DFT results

1. Ga2CrTeO8 [Cmmm]: DFT (r2SCAN) (remark: another spin order may be lower) net moment per formula unit 2.00 μB
2. SnZr2H [I4/mcm]: DFT (r2SCAN) net moment per formula unit 0.00 μB
3. NiThBN [P4/nmm]: r2SCAN+rVV10 net moment per formula unit 0.00 μB
4. RuIrSi [Pnma]: hybrid DFT (HSE06) net moment per formula unit 0.00 μB
5. VTa3S6 [P6322]: r2SCAN+rVV10 (remark: the magnetic order is undecided) net moment per formula unit 0.00 μB
6. USc3Na4S8 [R-3m]: DFT (r2SCAN) net moment per formula unit 3.00 μB
7. MnNiMgF6 [Pmn21]: r2SCAN+U (remark: the magnetic order is undecided) net moment per formula unit 3.00 μB
8. Cs3BS3 [P21/c]: DFT (r2SCAN) net moment per formula unit 0.00 μB